DFT results

compound & space group & case & method & mean atomic volume [Å³/atom] \\
\hline
InGaAl₃P₅ & R3m, rhombohedral & biaxial ε∥ = +3.6%, (0001) plane & SCAN & 23 \\
LiMgCd6 & P-6m2 & - & r²SCAN & 20 \\